Formula	Symmetry	Method	Result
In5AlN3As3	P3m1	r²SCAN	unit cell volume (Z = 1) 246.4 Å³
SrPtO3	Cmcm	LDA	unit cell volume (20 atoms) 240.2 Å³; volume per atom 12.01 Å³
AgAuO	P4/mmm	SevenNet-0 (machine-learned potential)	cell volume 46.53 Å³; number of atoms in the cell 3
Fe6InGe	P4/mmm	r²SCAN	unit cell volume 104.2 Å³; number of formula units Z 1